DFT results

crystal & space group & method & result \\
\hline
Ba$_3$La$_6$CoCu$_2$ & P$\bar{3}$1m, trigonal & HSE06 hybrid DFT & conventional cell volume (Z = 1) 483.7 Å³ \\
Li$_2$ZrSe$_2$S & Immm, orthorhombic & r2SCAN meta-GGA & conventional cell volume (Z = 2) 236.5 Å³; volume per atom 19.71 Å³ \\